Sr2Al2O5 (space group Pbca, no. 61), gap: HSE06, wavelength: 589, thickness: 500 by r2SCAN with independent particles and HSE06's gap, at long wavelengths → static refractive index in the independent-particle approximation 1.71, Δn(ω→0) in the IPA 0.017
chalcopyrite ZnGeSb2, gap: own, wavelength: 589, thickness: 500 by r2SCAN with independent particles and r2SCANh's gap, at long wavelengths → static refractive index in the independent-particle approximation 3.96, Δn(ω→0) in the IPA 0.056
Co2Mn3O8 (space group Pmn2_1, no. 31), gap: HSE06, wavelength: 589, thickness: 500 by r2SCAN+U with independent particles and HSE06's gap, at long wavelengths → static refractive index in the independent-particle approximation 2.52, Δn(ω→0) in the IPA 0.184